| Crystal | Space group | Theory | Highest phonon energy ħω_max [meV] |
|---|---|---|---|
| LaNi2Al3 | Cmcm | r2SCAN | 52 |
| RhSe$_{2}$ | Pnma, No. 62 | PBEsol | 34 |